Computed values

DFT (r2SCAN) gives K2CuH2F8 (P21/c) a magnetic moment at the Cu site of 0.56 μB.
r²SCAN+U predicts that Co2CrV3P6O24 (P1, no. 1) has a magnetic moment at the Cr site of 2.38 μB.